Q: What does DFT (r2SCAN) give for V3Mo7 [C2/m]?
A: The formation energy is -0.11 eV/atom.

Q: What does DFT (r2SCAN) give for ZrCo2Ge2 [I4/mmm]?
A: The formation energy is -0.42 eV/atom.

Q: What does DFT (r2SCAN) give for La3Rh2Sb3 [R-3m]?
A: The formation energy is -1.17 eV/atom.

Q: What does DFT (r2SCAN) give for La3InAl [Cmcm]?
A: The formation energy is -0.39 eV/atom.

Task: estimate the r²SCAN+rVV10 result for monoclinic Ca₃RuBr₃ [P2₁/m, No. 11].
Answer: formation energy -1.44 eV/atom

Q: What does SCAN+rVV10 give for orthorhombic LiSi₂P₃ [Imm2, No. 44]?
A: The formation energy is -0.37 eV/atom.

Q: What does rev-vdW-DF2 give for monoclinic GaSb₂BP₄ [Pm, No. 6] (remark: doubtful: it includes the strain energy of another functional's geometry)?
A: The formation energy is -0.01 eV/atom.

Q: What does hybrid DFT (HSE06) give for tetragonal Ir₄GeSi [P4/mmm, No. 123]?
A: The formation energy is -0.35 eV/atom.

Q: What does PET-MAD-S 1.6 (machine-learned potential) give for rhombohedral YZrPSe [R3m, No. 160]?
A: The formation energy is -1.75 eV/atom.

Task: estimate the DFT (r2SCAN) result for orthorhombic CoPt₂Cu [Pmmm, No. 47].
Answer: formation energy -0.17 eV/atom

Task: estimate the DFT (r2SCAN) result for Sr2AtO6H [P1].
Answer: formation energy -1.58 eV/atom

Task: estimate the MACE-MPA-0 (machine-learned potential) result for hexagonal TaNi₂ [P6/mmm, No. 191].
Answer: formation energy -0.21 eV/atom